formula, symmetry, theory, result
GaAs, -, LDA, unit cell volume 178.6 Å³; number of atoms in the cell 8
Rb2PdSe4S2, P42/m, r2SCAN+rVV10, unit-cell volume (Z = 2) 503.1 Å³